According to DFT-HSE06, CoCu2AuIn2 (P-4m2) has a unit cell volume (Z = 1) of 98.49 Å³.

At the DFT-HSE06 level, In3 S1 Se3 (R3̄m) shows a unit cell volume (hexagonal axes, 42 atoms) of 1123 Å³ and a volume per atom of 26.74 Å³.